Computed values

[DFT (r2SCAN)] Au2Sc6CO (space group Fm-3m, cubic), 197Au Mössbauer spectroscopy: Au Mössbauer ΔE_Q = 0.00 mm/s
[DFT (r2SCAN)] AuPtZrMg (space group F-43m, cubic), 197Au Mössbauer spectroscopy: Au Mössbauer ΔE_Q = 0.00 mm/s